DFT results

With DFT-PBE, we obtain for NiHfB4 in Pbam a magnetic moment of 0.00 μB/formula unit.